ordered Cd0.75Hg0.25S0.75Se0.25 in #38
functional: LDA
V/N: 25.2 Å³ per atom